Compound  Symmetry  Case  Theory  Remark  Result
PdSi3V12  Pmmm  -  DFT (r2SCAN)  -  V 3d PDOS at E_F (states/eV/V atom) 1.17; Pd 4d PDOS at E_F (states/eV/Pd atom) 0.30; Si 3p PDOS at E_F (states/eV/Si atom) 0.16
AlCaGaZn2  I-4m2  -  DFT (r2SCAN)  -  wavelength of the dip in reflectivity 460 nm; reflectance at the dip 51 %
MoO5Sb  P21/c  -  hybrid DFT (HSE06)  -  calculated band-gap energy 2.4 eV
C10Cl8  P21/c  Se on Cl's site, site 4e at 0.47 0.5 0.16  r2SCAN+rVV10 with HSE06 band edges  -  (-/0) thermodynamic transition level above the valence band edge 1.76 eV; (-/0) thermodynamic transition level below the conduction band edge 1.15 eV
AsKSe2  Cc  on the r2SCAN+rVV10 structure  TASK  -  calculated band-gap energy 2.4 eV
Mn2NbZr  P4/mmm  -  DFT (r2SCAN)  -  theoretical density 7.01 g/cm³
cubic PtP2 (100) on tetragonal Ba2ZnN2 (001)  -  -  r2SCAN+rVV10 with HSE06 band edges  -  valence band lineup (PtP2 measured from Ba2ZnN2) 0.00 eV; conduction band lineup (PtP2 measured from Ba2ZnN2) 0.58 eV
Si4As3NO2  P1  -  DFT (r2SCAN)  doubtful: the cell and its end members may not have kept one structure  alloy formation enthalpy from the Cmc21 parent compounds Si2N2O and Si2As2O 116.0 meV/atom
technetium dinitride (TcN2)  P21/c  -  DFT (r2SCAN)  -  bulk modulus K 358 GPa
Al9La3Rh2  Immm  -  DFT (r2SCAN)  -  average Bader charge of La 1.29 e; average Bader charge of Rh -2.36 e; average Bader charge of Al 0.09 e
amorphous Si–B–O–N (33.4 at.% Si, 8.3 at.% B, 16.3 at.% O and 42 at.% N)  -  -  r2SCAN+rVV10  a learned potential made the glass  average Born effective charge of B 2.07 e; average Born effective charge of N -2.25 e; average Born effective charge of O -1.93 e; average Born effective charge of Si 3.26 e
Cu2O8Sr5  I4/mmm  -  DFT (r2SCAN)  -  mean Sr Bader volume 15.9 Å3; mean Cu Bader volume 10.7 Å3; mean O Bader volume 13.9 Å3
F6RhRu  P312  -  hybrid DFT (HSE06)  -  calculated direct band gap 2.54 eV
AsGa4P3  P-43m  arsenic antisite on the gallium site (AsGa)  r2SCAN with HSE06 band edges  -  (+/2+) thermodynamic transition level above the valence band edge 0.57 eV; (+/2+) thermodynamic transition level below the conduction band edge 1.37 eV; (0/+) thermodynamic transition level above the valence band edge 1.00 eV; (0/+) thermodynamic transition level below the conduction band edge 0.94 eV; (-/0) thermodynamic transition level above the valence band edge 1.91 eV; (-/0) thermodynamic transition level below the conduction band edge 0.03 eV
GdAgOSe  P4/nmm  -  DFT (r2SCAN)  -  mean atomic volume 19 Å³ per atom
KTiIO6  P312  -  hybrid DFT (HSE06)  -  calculated band-gap energy 3.8 eV